First-principles data

With r2SCAN with HSE06 band edges, we obtain for a nickel-for-magnesium substitution (Ni_Mg) in tetragonal Ag2MgGeS4 in I-4 (remark: further charges may be stable) a ZPL energy for electron capture by the +1 charge state of 1.88 eV, a structural relaxation energy after a defect of charge +1 captures an electron of 0.21 eV, an average phonon energy for electron capture in charge state +1 of 32 meV, a HR factor S, lower limit (e⁻ capture, charge state +1) of 6.7, a classical ΔEb for nonradiative electron capture at charge +1 of 3.29 eV and an emission peak energy for radiative electron capture in charge state +1 of 1.67 eV.
With r2SCAN+rVV10 with HSE06 band edges, we obtain for a tellurium antisite on the zinc site (Te_Zn) in rhombohedral Zn4TeSe3 in R3m (at (0, 0, 0.49), Wyckoff 3a) (remark: further charges may be stable) an E_ZPL (hole capture, initial charge -1) of 1.06 eV, a reorganization energy for hole capture by the q = -1 defect of 0.75 eV, a mean phonon energy Eph for capture of a hole by the -1 charge state of 12 meV, a Huang–Rhys factor S (lower bound, hole capture, q = -1) of 62.6 and a classical barrier height Eb for nonradiative h⁺ capture at q = -1 of 0.03 eV.
Calculations on an oxygen-for-phosphorus substitution (O_P) in CuAu-ordered InGaP2 with r2SCAN with HSE06 band edges (remark: further charges may be stable) yield an E_ZPL (hole capture, initial charge -1) of 0.99 eV, a reorganization energy for hole capture by the q = -1 defect of 0.38 eV, a mean phonon energy Eph for capture of a hole by the -1 charge state of 23 meV, a Huang–Rhys factor S (lower bound, hole capture, q = -1) of 16.9, a classical barrier height Eb for nonradiative h⁺ capture at q = -1 of 0.24 eV and a PL band maximum ħω_max for radiative capture of a VBM hole in charge state -1 of 0.60 eV.
Calculations on H vacancy in C9H6CrO3 in P21/m (site 4f at 0.47 0.14 0.86) with r2SCAN+rVV10 with HSE06 band edges (remark: further charges may be stable) yield an E_ZPL (hole capture, initial charge -1) of 2.68 eV, a reorganization energy for hole capture by the q = -1 defect of 0.68 eV, a mean phonon energy Eph for capture of a hole by the -1 charge state of 108 meV, a PL band maximum ħω_max for radiative capture of a VBM hole in charge state -1 of 1.99 eV and a free-to-bound emission linewidth at 300 K (hole capture in charge state -1) of 0.65 eV.
With r2SCAN+rVV10 with HSE06 band edges, we obtain for a zinc-for-gallium substitution (Zn_Ga) in monoclinic GaPoBr in P2_1/c (remark: further charges may be stable) a ZPL energy for electron capture by the 0 charge state of 1.49 eV, a structural relaxation energy after a defect of charge 0 captures an electron of 0.90 eV, an average phonon energy for electron capture in charge state 0 of 10 meV, a HR factor S, lower limit (e⁻ capture, charge state 0) of 85.5, a classical ΔEb for nonradiative electron capture at charge 0 of 0.10 eV and an emission peak energy for radiative electron capture in charge state 0 of 0.59 eV.
Calculations on a barium antisite on the indium site (Ba_In) in tetragonal Ba2InO3F in P4/nmm with r2SCAN with HSE06 band edges (remark: further charges may be stable) yield a ZPL energy for electron capture by the 0 charge state of 2.61 eV, a structural relaxation energy after a defect of charge 0 captures an electron of 0.75 eV, an average phonon energy for electron capture in charge state 0 of 40 meV, a classical ΔEb for nonradiative electron capture at charge 0 of 1.15 eV, an emission peak energy for radiative electron capture in charge state 0 of 1.86 eV and an emission bandwidth at 300 K for electron capture by a center of charge 0 of 0.51 eV.
With r2SCAN with HSE06 band edges, we obtain for a native beryllium interstitial (Be_i) in monoclinic Na2BeB2O5 in C2/c an E_ZPL (hole capture, initial charge -1) of 6.53 eV, a reorganization energy for hole capture by the q = -1 defect of 1.62 eV, a mean phonon energy Eph for capture of a hole by the -1 charge state of 91 meV, a Huang–Rhys factor S (lower bound, hole capture, q = -1) of 17.7, a classical barrier height Eb for nonradiative h⁺ capture at q = -1 of 3.73 eV and a PL band maximum ħω_max for radiative capture of a VBM hole in charge state -1 of 4.91 eV.
Calculations on an antimony-for-selenium substitution (Sb_Se) in trigonal AlSiSe3 in P-31m with r2SCAN+rVV10 with HSE06 band edges yield an E_ZPL (hole capture, initial charge -1) of 1.53 eV, a reorganization energy for hole capture by the q = -1 defect of 0.42 eV, a mean phonon energy Eph for capture of a hole by the -1 charge state of 36 meV, a Huang–Rhys factor S (lower bound, hole capture, q = -1) of 11.8, a classical barrier height Eb for nonradiative h⁺ capture at q = -1 of 0.73 eV and a PL band maximum ħω_max for radiative capture of a VBM hole in charge state -1 of 1.11 eV.
Calculations on a tellurium-for-antimony substitution (Te_Sb) in tetragonal Ba4TiSb4 in P4_2/nmc with r2SCAN+rVV10 with HSE06 band edges (remark: further charges may be stable) yield an E_ZPL (hole capture, initial charge 0) of 0.82 eV, a reorganization energy for hole capture by the q = 0 defect of 0.25 eV, a mean phonon energy Eph for capture of a hole by the 0 charge state of 17 meV and a PL band maximum ħω_max for radiative capture of a VBM hole in charge state 0 of 0.57 eV.
With r2SCAN+rVV10 with HSE06 band edges, we obtain for Fe on Mg's site in MgZnSe2 in P-4m2 a ZPL energy for electron capture by the +1 charge state of 1.88 eV, a structural relaxation energy after a defect of charge +1 captures an electron of 0.27 eV, an average phonon energy for electron capture in charge state +1 of 27 meV, a HR factor S, lower limit (e⁻ capture, charge state +1) of 10.1, a classical ΔEb for nonradiative electron capture at charge +1 of 2.41 eV and an emission peak energy for radiative electron capture in charge state +1 of 1.61 eV.
With r2SCAN+rVV10 with HSE06 band edges, we obtain for a nitrogen-for-sulfur substitution (N_S) in triclinic K2Au2SnS4 in P-1 (2i position, fractional coordinates 0.28, 0.41, 0.78) an E_ZPL (hole capture, initial charge -1) of 1.51 eV, a reorganization energy for hole capture by the q = -1 defect of 0.48 eV, a mean phonon energy Eph for capture of a hole by the -1 charge state of 34 meV, a Huang–Rhys factor S (lower bound, hole capture, q = -1) of 14.3, a classical barrier height Eb for nonradiative h⁺ capture at q = -1 of 0.54 eV and a PL band maximum ħω_max for radiative capture of a VBM hole in charge state -1 of 1.03 eV.
With r2SCAN+rVV10 with HSE06 band edges, we obtain for a native zinc interstitial (Zn_i) in tetragonal Zn3BeTe4 in I-42m (remark: further charges may be stable) an E_ZPL (hole capture, initial charge 0) of 1.42 eV, a reorganization energy for hole capture by the q = 0 defect of 0.32 eV, a mean phonon energy Eph for capture of a hole by the 0 charge state of 21 meV, a Huang–Rhys factor S (lower bound, hole capture, q = 0) of 15.5, a classical barrier height Eb for nonradiative h⁺ capture at q = 0 of 0.93 eV and a PL band maximum ħω_max for radiative capture of a VBM hole in charge state 0 of 1.10 eV.
Calculations on a fluorine-for-oxygen substitution (F_O) in triclinic hafnium titanate (HfTiO4) in P-1 (2i position, fractional coordinates 0.22, 0.08, 0.88) with DFT-HSE06 yield an E_ZPL (hole capture, initial charge 0) of 3.69 eV, a reorganization energy for hole capture by the q = 0 defect of 0.94 eV, a mean phonon energy Eph for capture of a hole by the 0 charge state of 79 meV, a Huang–Rhys factor S (lower bound, hole capture, q = 0) of 11.9, a classical barrier height Eb for nonradiative h⁺ capture at q = 0 of 2.00 eV and a PL band maximum ħω_max for radiative capture of a VBM hole in charge state 0 of 2.74 eV.
With r2SCAN+rVV10 with HSE06 band edges, we obtain for Au vacancy in AuAlTe2 in P42/m a ZPL energy for electron capture by the 0 charge state of 1.49 eV, a structural relaxation energy after a defect of charge 0 captures an electron of 0.69 eV, an average phonon energy for electron capture in charge state 0 of 20 meV, a classical ΔEb for nonradiative electron capture at charge 0 of 0.23 eV, an emission peak energy for radiative electron capture in charge state 0 of 0.80 eV and an emission bandwidth at 300 K for electron capture by a center of charge 0 of 0.45 eV.
Calculations on a gallium monovacancy (V_Ga) in tetragonal BiGa2S4 in P4/nnc (4d site at (0.25, 0.75, 0)) with r2SCAN with HSE06 band edges (remark: further charges may be stable) yield an E_ZPL (hole capture, initial charge -2) of 1.87 eV, a reorganization energy for hole capture by the q = -2 defect of 1.20 eV, a mean phonon energy Eph for capture of a hole by the -2 charge state of 9 meV, a Huang–Rhys factor S (lower bound, hole capture, q = -2) of 140.6, a classical barrier height Eb for nonradiative h⁺ capture at q = -2 of 0.09 eV and a PL band maximum ħω_max for radiative capture of a VBM hole in charge state -2 of 0.67 eV.
Calculations on an interstitial hydrogen atom (H_i) in orthorhombic YCuS2 in Pnma with r2SCAN with HSE06 band edges yield a ZPL energy for electron capture by the 0 charge state of 1.46 eV, a structural relaxation energy after a defect of charge 0 captures an electron of 0.44 eV, an average phonon energy for electron capture in charge state 0 of 68 meV, a classical ΔEb for nonradiative electron capture at charge 0 of 0.59 eV, an emission peak energy for radiative electron capture in charge state 0 of 1.02 eV and an emission bandwidth at 300 K for electron capture by a center of charge 0 of 0.44 eV.
With r2SCAN with HSE06 band edges, we obtain for a phosphorus-for-silicon substitution (P_Si) in zircon-type ZrSiO4 an E_ZPL (hole capture, initial charge 0) of 5.46 eV, a reorganization energy for hole capture by the q = 0 defect of 0.76 eV, a mean phonon energy Eph for capture of a hole by the 0 charge state of 94 meV, a Huang–Rhys factor S (lower bound, hole capture, q = 0) of 8.0, a classical barrier height Eb for nonradiative h⁺ capture at q = 0 of 7.27 eV and a PL band maximum ħω_max for radiative capture of a VBM hole in charge state 0 of 4.70 eV.
Calculations on S vacancy in Al4C2SeS in I-4 with r2SCAN with HSE06 band edges (remark: further charges may be stable) yield an E_ZPL (hole capture, initial charge +1) of 1.47 eV, a reorganization energy for hole capture by the q = +1 defect of 0.56 eV, a mean phonon energy Eph for capture of a hole by the +1 charge state of 41 meV, a Huang–Rhys factor S (lower bound, hole capture, q = +1) of 13.6, a classical barrier height Eb for nonradiative h⁺ capture at q = +1 of 0.38 eV and a PL band maximum ħω_max for radiative capture of a VBM hole in charge state +1 of 0.91 eV.
Calculations on a zinc monovacancy (V_Zn) in triclinic ZnIn2Te3Se in P1 with r2SCAN+rVV10 with HSE06 band edges (remark: further charges may be stable) yield a ZPL energy for electron capture by the -1 charge state of 0.80 eV, a structural relaxation energy after a defect of charge -1 captures an electron of 0.26 eV, an average phonon energy for electron capture in charge state -1 of 15 meV, a HR factor S, lower limit (e⁻ capture, charge state -1) of 17.8, a classical ΔEb for nonradiative electron capture at charge -1 of 0.28 eV and an emission peak energy for radiative electron capture in charge state -1 of 0.54 eV.
With r2SCAN+rVV10 with HSE06 band edges, we obtain for an oxygen monovacancy (V_O) in α-lead(II) oxide in P4/nmm (remark: further charges may be stable) an E_ZPL (hole capture, initial charge 0) of 1.31 eV, a reorganization energy for hole capture by the q = 0 defect of 0.52 eV, a mean phonon energy Eph for capture of a hole by the 0 charge state of 31 meV, a Huang–Rhys factor S (lower bound, hole capture, q = 0) of 16.4, a classical barrier height Eb for nonradiative h⁺ capture at q = 0 of 0.31 eV and a PL band maximum ħω_max for radiative capture of a VBM hole in charge state 0 of 0.80 eV.
With r2SCAN with HSE06 band edges, we obtain for Al on Hf's site in Hf7ZrO16 in P1 (site 1a at 0.53 0.03 0.56) a ZPL energy for electron capture by the 0 charge state of 4.88 eV, a structural relaxation energy after a defect of charge 0 captures an electron of 1.25 eV, an average phonon energy for electron capture in charge state 0 of 54 meV, a HR factor S, lower limit (e⁻ capture, charge state 0) of 23.1 and an emission peak energy for radiative electron capture in charge state 0 of 3.63 eV.
With r2SCAN with HSE06 band edges, we obtain for Ce on Ac's site in AcSF in P4/nmm a ZPL energy for electron capture by the +1 charge state of 2.01 eV, a structural relaxation energy after a defect of charge +1 captures an electron of 0.56 eV, an average phonon energy for electron capture in charge state +1 of 32 meV, a HR factor S, lower limit (e⁻ capture, charge state +1) of 17.4, a classical ΔEb for nonradiative electron capture at charge +1 of 0.92 eV and an emission peak energy for radiative electron capture in charge state +1 of 1.44 eV.
Calculations on Se vacancy in Cu3VSe4 in P-43m with r2SCAN with HSE06 band edges (remark: further charges may be stable) yield a ZPL energy for electron capture by the +1 charge state of 0.94 eV, a structural relaxation energy after a defect of charge +1 captures an electron of 0.21 eV, an average phonon energy for electron capture in charge state +1 of 13 meV, a HR factor S, lower limit (e⁻ capture, charge state +1) of 15.2, a classical ΔEb for nonradiative electron capture at charge +1 of 0.65 eV and an emission peak energy for radiative electron capture in charge state +1 of 0.73 eV.
With r2SCAN with HSE06 band edges, we obtain for a lanthanum antisite on the antimony site (La_Sb) in orthorhombic LaSb3O9 in Cmcm (at (0, 0, 0), Wyckoff 4a) (remark: further charges may be stable) a ZPL energy for electron capture by the -1 charge state of 2.26 eV, a structural relaxation energy after a defect of charge -1 captures an electron of 1.21 eV, an average phonon energy for electron capture in charge state -1 of 50 meV, a HR factor S, lower limit (e⁻ capture, charge state -1) of 24.2, a classical ΔEb for nonradiative electron capture at charge -1 of 0.23 eV and an emission peak energy for radiative electron capture in charge state -1 of 1.05 eV.
Calculations on a cobalt-for-aluminum substitution (Co_Al) in orthorhombic BaAl4O7 in Pmn2_1 (site 4b, x/a = 0.25, y/b = 0.18, z/c = 0.47) with r2SCAN with HSE06 band edges yield an E_ZPL (hole capture, initial charge -1) of 3.36 eV, a reorganization energy for hole capture by the q = -1 defect of 1.20 eV, a mean phonon energy Eph for capture of a hole by the -1 charge state of 73 meV, a Huang–Rhys factor S (lower bound, hole capture, q = -1) of 16.5 and a PL band maximum ħω_max for radiative capture of a VBM hole in charge state -1 of 2.17 eV.
Calculations on Al on Si's site in SrHfSi3O9 in P-6c2 with r2SCAN with HSE06 band edges (remark: further charges may be stable) yield a ZPL energy for electron capture by the 0 charge state of 4.77 eV, a structural relaxation energy after a defect of charge 0 captures an electron of 1.58 eV, an average phonon energy for electron capture in charge state 0 of 59 meV, a HR factor S, lower limit (e⁻ capture, charge state 0) of 26.6, a classical ΔEb for nonradiative electron capture at charge 0 of 1.61 eV and an emission peak energy for radiative electron capture in charge state 0 of 3.19 eV.
With r2SCAN with HSE06 band edges, we obtain for a silicon antisite on the boron site (Si_B) in rhombohedral CaSi(BO3)2 in R-3 an E_ZPL (hole capture, initial charge -1) of 5.67 eV, a reorganization energy for hole capture by the q = -1 defect of 1.61 eV, a mean phonon energy Eph for capture of a hole by the -1 charge state of 83 meV, a Huang–Rhys factor S (lower bound, hole capture, q = -1) of 19.4, a classical barrier height Eb for nonradiative h⁺ capture at q = -1 of 2.58 eV and a PL band maximum ħω_max for radiative capture of a VBM hole in charge state -1 of 4.07 eV.
Calculations on N on O's site in Cs3LiTi7O16 in P1 (site 1a at 0.45 0.33 0.58) with r2SCAN with HSE06 band edges (remark: further charges may be stable) yield a ZPL energy for electron capture by the 0 charge state of 2.96 eV, a structural relaxation energy after a defect of charge 0 captures an electron of 1.22 eV, an average phonon energy for electron capture in charge state 0 of 64 meV, a HR factor S, lower limit (e⁻ capture, charge state 0) of 19.1, a classical ΔEb for nonradiative electron capture at charge 0 of 0.62 eV and an emission peak energy for radiative electron capture in charge state 0 of 1.74 eV.
Calculations on a native yttrium interstitial (Y_i) in rhombohedral Y6MoO12 in R-3 with DD-RSH-CAM (remark: further charges may be stable) yield an E_ZPL (hole capture, initial charge +2) of 3.03 eV, a reorganization energy for hole capture by the q = +2 defect of 1.09 eV, a mean phonon energy Eph for capture of a hole by the +2 charge state of 79 meV, a Huang–Rhys factor S (lower bound, hole capture, q = +2) of 13.8, a classical barrier height Eb for nonradiative h⁺ capture at q = +2 of 0.87 eV and a PL band maximum ħω_max for radiative capture of a VBM hole in charge state +2 of 1.94 eV.
Calculations on a sulfur-for-oxygen substitution (S_O) in alpha-molybdenum trioxide (on the 4c site with fractional coordinates (0.23, 0.25, 0.03)) with r2SCAN+rVV10 with HSE06 band edges (remark: further charges may be stable) yield an E_ZPL (hole capture, initial charge 0) of 1.65 eV, a reorganization energy for hole capture by the q = 0 defect of 0.89 eV, a mean phonon energy Eph for capture of a hole by the 0 charge state of 57 meV, a classical barrier height Eb for nonradiative h⁺ capture at q = 0 of 0.16 eV, a PL band maximum ħω_max for radiative capture of a VBM hole in charge state 0 of 0.76 eV and a free-to-bound emission linewidth at 300 K (hole capture in charge state 0) of 0.59 eV.
Calculations on a vanadium-for-tantalum substitution in M-type lutetium tantalate with r2SCAN with HSE06 band edges (remark: further charges may be stable) yield an E_ZPL (hole capture, initial charge -1) of 3.42 eV, a reorganization energy for hole capture by the q = -1 defect of 0.98 eV, a mean phonon energy Eph for capture of a hole by the -1 charge state of 73 meV, a Huang–Rhys factor S (lower bound, hole capture, q = -1) of 13.5, a classical barrier height Eb for nonradiative h⁺ capture at q = -1 of 1.52 eV and a PL band maximum ħω_max for radiative capture of a VBM hole in charge state -1 of 2.44 eV.
Calculations on a fluorine-for-oxygen substitution (F_O) in orthorhombic Sr4RhTaO8 in Cmmm (4i position, fractional coordinates 0, 0.16, 0) with r2SCAN with HSE06 band edges yield an E_ZPL (hole capture, initial charge 0) of 2.31 eV, a reorganization energy for hole capture by the q = 0 defect of 1.34 eV, a mean phonon energy Eph for capture of a hole by the 0 charge state of 48 meV, a Huang–Rhys factor S (lower bound, hole capture, q = 0) of 27.8, a classical barrier height Eb for nonradiative h⁺ capture at q = 0 of 0.17 eV and a PL band maximum ħω_max for radiative capture of a VBM hole in charge state 0 of 0.97 eV.